First-principles data

We ran MACE-MPA-0 (machine-learned potential) on the chromium iron silicide CrFeSi2 (#225) and found that its heat of formation is -0.2 eV per atom.
When C4H5AgN4S2 (#2) is calculated with r2SCAN+rVV10, the energy above hull (E_hull) is 205 meV/atom, the atomization energy per atom is 4.43 eV per atom and the density ρ is 2.39 g/cc.
We ran DFT-HSE06 on BrCaNSr (#166) (lattice parameters set to SrCaNI values) and found that its lowest optical phonon frequency at Γ (imaginary shown as negative) is 34.14 cm^-1.
We ran DFT-HSE06 on BiS3ScSe2Sn2 (#8) (biaxially strained by +1.2% in the (001) plane) and found that its V/N is 28 Å^3/atom.
We ran r2SCAN+rVV10 on the potassium calcium lead chloride K2CaPbCl6 (#14) and found that its energy above hull (E_hull) is 22 meV/atom, its atomization energy per atom is 3.70 eV per atom, its density ρ is 3.06 g/cc and its E_form (SOC) is -2.168 eV per atom.
When P4/nmm ThOS(001) on F-43m GaAs(100) is calculated with r2SCAN+rVV10 with HSE06 band edges, the hole barrier from ThOS into GaAs is -2.01 eV and the electron barrier from GaAs into ThOS is -1.47 eV.
When BaZnTe2O7 (Ama2) is calculated with DFT-r2SCAN (remark: signs depend on the cell's orientation), the electronic contribution to the Pockels coefficient r23 is 0.39 pm/V, the electronic contribution to the Pockels coefficient r13 is 0.45 pm/V, the electronic contribution to the Pockels coefficient r51 is 0.42 pm/V, the electronic contribution to the Pockels coefficient r42 is 0.31 pm/V and the electronic contribution to the Pockels coefficient r33 is -1.44 pm/V.
We ran LDA (VWN) on the gallium tin bismuth selenide Ga4SnBi2Se (#121) and found that its calculated band gap is 0.0 eV.
When the gold tantalum selenide Au3TaSe4 (#215) is calculated with DFT-HSE06, the calculated band gap is 1.3 eV.
When the Ca-Pd-Au compound Ca2Pd5Au5 (#47) is calculated with DFT-r2SCAN, the R at λ = 450 nm is 55 %, the R at λ = 550 nm is 59 %, the R at λ = 633 nm is 60 % and the R at λ = 650 nm is 60 %.
We ran r2SCAN+rVV10 on the tantalum tungsten sulfide TaWS4 (#35) (remark: elastically unstable) and found that its density ρ is 7.20 g/cc.
When the Ti-Nb-Ru compound TiNb2Ru3 (#123) is calculated with PET-MAD-S 1.6 (machine-learned potential), the lowest optical phonon frequency at Γ (imaginary shown as negative) is 84.10 cm^-1.
We ran DFT-r2SCAN on Bi2O8SiSr (#147) and found that its V/N is 14 Å^3/atom.
When theta-Al2O3 (under an applied pressure of 4.5 GPa) is calculated with DFT-HSE06, the calculated band gap is 6.8 eV. Measurements on Al2O3 (θ, C2/m) at ambient pressure find a band gap of 7.4 eV.
When AsCdLaO (#129) is calculated with r2SCAN+rVV10, the heat of formation is -2.0 eV per atom.
When AsCu2Hf2PSi2 (#99) is calculated with DFT-PBEsol, the V/N is 15 Å^3/atom.
We ran r2SCAN+rVV10 on C11H14ClN3O3S (#2) and found that its energy above hull (E_hull) is 223 meV/atom, its atomization energy per atom is 4.66 eV per atom and its density ρ is 1.60 g/cc.
When Ni on Sc's site in Y3ScO6 (Ia-3) is calculated with r2SCAN with HSE06 band edges, the (+3/+1) charge transition level above the VBM is 0.12 eV, the (+3/+1) charge transition level below the CBM is 5.25 eV, the (+1/0) charge transition level above the VBM is 1.57 eV, the (+1/0) charge transition level below the CBM is 3.80 eV, the (0/-1) charge transition level above the VBM is 1.78 eV and the (0/-1) charge transition level below the CBM is 3.59 eV.
We ran DFT-HSE06 on PtC2N2H8Cl2 (#2) and found that its calculated band gap is 3.3 eV.
We ran r2SCAN+rVV10 on C4H10Cl2NOP (#14) and found that its electron effective mass m* is 18.00 m_0.
We ran DFT-HSE06 on Al6As3GaSb4 (#160) (+3% (0001) biaxial strain, out-of-plane dimension fixed) and found that its average nearest-neighbor distance is 2.582 Å, its min. As–1NN distance is 2.484 Å and its longest As–neighbour distance in the first coordination sphere is 2.608 Å.
We ran HSE06 + spin-orbit coupling on the sodium palladium hydride Na2PdH2 (#139) and found that its σa/τ (undoped, 300 K) is 62 ×10¹⁸ per Ω m s, its σa/τ (undoped, 600 K) is 66 ×10¹⁸ per Ω m s, its σa/τ (undoped, 900 K) is 74 ×10¹⁸ per Ω m s, its c-axis electrical conductivity per relaxation time σ/τ of the undoped material at 300 K is 4.5 ×10¹⁸ per Ω m s, its c-axis electrical conductivity per relaxation time σ/τ of the undoped material at 600 K is 4.5 ×10¹⁸ per Ω m s and its c-axis electrical conductivity per relaxation time σ/τ of the undoped material at 900 K is 4.7 ×10¹⁸ per Ω m s.
We ran DFT-HSE06 on the (021) surface plane of zinc indium fluoride ZnInF3 (#63) (top layer F, then InF, from the bulk band edges) and found that its E_vac − E_CBM is 4.3 eV.
When the mercury nickel oxide Hg3NiO5 (#15) is calculated with r2SCAN+U, the V/N is 15 Å^3/atom.